First-principles data

Cs₂BaOsO₆ [#225] | r²SCAN | electron DOS mass mde: 1.9 mₑ | CB effective density of states at 300 K: 6.5e+19 cm⁻³ | energy separation to the next conduction band: 0.61 eV | effective mass of a hole (m*h): 5.6 mₑ | hole density-of-states effective mass: 18 mₑ | valence-band effective DOS at 300 K: 1.9e+21 cm⁻³
Y₆CmO₁₂ [#148] | r²SCAN | electron DOS mass mde: 3.9 mₑ | CB effective density of states at 300 K: 2e+20 cm⁻³ | energy separation to the next conduction band of the same spin: 0.00 eV | energy separation to the opposite-spin conduction band minimum: 1.55 eV | effective mass of a hole (m*h): 4.9 mₑ | hole density-of-states effective mass: 10 mₑ
RbZnAlAs2 [Cmme] | r2SCAN+rVV10 | electron DOS mass mde: 0.61 mₑ | CB effective density of states at 300 K: 1.2e+19 cm⁻³ | energy separation to the next conduction band: 0.04 eV | effective mass of a hole (m*h): 0.93 mₑ | hole density-of-states effective mass: 2.1 mₑ | valence-band effective DOS at 300 K: 7.6e+19 cm⁻³
CsRbSe₅ [#8] | r2SCAN+rVV10 | electron DOS mass mde: 1.0 mₑ | CB effective density of states at 300 K: 2.6e+19 cm⁻³ | energy separation to the next conduction band: 0.60 eV | effective mass of a hole (m*h): 0.60 mₑ | hole density-of-states effective mass: 0.76 mₑ | valence-band effective DOS at 300 K: 1.7e+19 cm⁻³